SrMgO₂ in P4/mmm, tetragonal / rigid-ion Morse (force field) / unit cell volume (4 atoms): 55.93 Å³
β-germanium(IV) selenide in P2₁/c, monoclinic / HSE06+D3 / unit cell volume: 1330 Å³ / number of atoms in the cell: 48
Ac₂ThO₄Br₂ in P3̄m1, trigonal / r2SCAN+rVV10 / unit cell volume (Z = 1): 199.7 Å³
LiZnP in F-43m / GGA-PBEsol / conventional cell volume: 183.7 Å³ / number of atoms in the cell: 12